formula  space group  method  total spin moment per formula unit [μB]
MoSnHfTe$_{6}$  No. 6  r²SCAN+rVV10  0.00